Crystal, Space group, System, Method, Remark, Volume [Å³ per atom]
La5Y2In4, P2/m, -, r2SCAN, -, 30.8
InGa5ScN7, R3m, -, PET-MAD-S 1.6 (machine-learned potential), -, 12.4
Sr2PtAgIn4, Amm2, -, r2SCAN, -, 25.3
In5GaS7, P21/m, -, r2SCAN, -, 22.9
Y3Zr3RuBi2, P-62m, -, r²SCAN+rVV10, -, 25.4
Si2C3, R3m, under an applied pressure of 2 GPa, GFN1-xTB (tight binding), doubtful: it relaxed to a cell whose proportions differ from the given one's by over 8%, 10.4
Sn2GeSi, Pmm2, -0.75% uniaxial strain along [010], SevenNet-0 (machine-learned potential), doubtful: it relaxed to a cell whose proportions differ from the given one's by over 8%, 28.3
KSnGaF6, P312, -, PET-MAD-S 1.6 (machine-learned potential), -, 15.9